DFT results

## orthorhombic La₃Zn₂Ge₂ in Immm, no. 71
DFT-r2SCAN results
unit cell volume: 357.1 Å³
number of formula units Z: 2

## K2SrSn4 in R3m
DFT-PBE results
unit cell volume (hexagonal axes, 21 atoms): 792.1 Å³

## monoclinic MgZn₂CdSTe₃ in Pm, no. 6
DFT-PBEsol results
unit cell volume: 225.6 Å³
number of formula units Z: 1

## monoclinic Pb₂Zn₄SSe₅ in Cm, no. 8
DFT-PBEsol results
unit cell volume: 616.2 Å³
number of formula units Z: 2
volume per atom: 25.67 Å³

## monoclinic BaLaF₅ in C2/c, no. 15
HISS+SOC results
unit cell volume (Z = 4): 464.9 Å³
volume per atom: 16.60 Å³

## tetragonal MgCu₂GeSe₄ in I-42m, no. 121
DFT-PBEsol results
unit cell volume (16 atoms): 356.2 Å³
volume per atom: 22.27 Å³

## hexagonal LiY₂C₃O₉F in P-6m2, no. 187
DFT-PBEsol results
unit cell volume: 164.7 Å³
number of formula units Z: 1

## tetragonal CdSnSe₂ in P4/mmm, no. 123
HSEsol results
unit cell volume (Z = 1): 96.28 Å³
volume per atom: 24.07 Å³

## triclinic Rb₇GdFe₆O₂(PO₄)₈ in P-1, no. 2
r²SCAN+U results
unit cell volume (Z = 1): 828.2 Å³

## rhombohedral NiFe in R-3m, no. 166
SevenNet-l3i5 (machine-learned potential) results
unit cell volume (hexagonal axes, Z = 3): 67.54 Å³
volume per atom: 11.26 Å³

## monoclinic WMnSe₄ in C2/m, no. 12
rev-vdW-DF2 results
unit cell volume: 245.2 Å³
number of atoms in the cell: 12

## orthorhombic FrCuPuSe₃ in Cmcm, no. 63
r²SCAN+rVV10 results
unit cell volume: 708.5 Å³
number of formula units Z: 4

## orthorhombic YTlBr₄ in Cmmm, no. 65
DFT (LDA) results
unit cell volume (Z = 2): 422.6 Å³

## rhombohedral InSbSe₂ in R-3m, no. 166
r²SCAN+rVV10 results
unit cell volume (hexagonal axes): 319.8 Å³
number of formula units Z: 3
volume per atom: 26.65 Å³

## orthorhombic rubidium triiodoplumbate (RbPbI₃) in Pnma, no. 62
DFT-PBEsol results
unit cell volume (Z = 4): 837.8 Å³

## tetragonal MnCd₂ in P4/mmm, no. 123
DFT (LDA) results
remark: not the ground state
unit cell volume: 58.98 Å³
number of formula units Z: 1
volume per atom: 19.66 Å³

## tetragonal CdZnGe₂As₄ in I-4, no. 82
DFT-r2SCAN results
unit cell volume: 382.1 Å³
number of formula units Z: 2

## orthorhombic Rb₃IO₅ in Cmcm, no. 63
DFT-r2SCAN results
unit cell volume (Z = 4): 699.5 Å³
volume per atom: 19.43 Å³

## tetragonal SrNi₂As₂ in I4/mmm, no. 139
DFT-PBEsol results
unit cell volume (10 atoms): 172.0 Å³

## rhombohedral Lu₃Te₂SeH₃ in R32, no. 155
DFT-HSE06 results
unit cell volume (hexagonal axes, Z = 3): 473.8 Å³
volume per atom: 17.55 Å³

## Ba3Fe2O8 in C2/m
r²SCAN+U results
unit cell volume: 405.9 Å³
number of atoms in the cell: 26

## tetragonal ScTa₂CoOs₄B₂ in P4/mbm, no. 127
DFT-r2SCAN results
unit cell volume (20 atoms): 261.0 Å³

## orthorhombic aluminum orthoniobate (AlNbO₄) in Pnc2, no. 30
SevenNet-l3i5 (machine-learned potential) results
unit cell volume (12 atoms): 126.1 Å³

## trigonal CoNiCu in P3m1, no. 156
SevenNet-0 (machine-learned potential) results
unit cell volume (Z = 1): 33.84 Å³
volume per atom: 11.28 Å³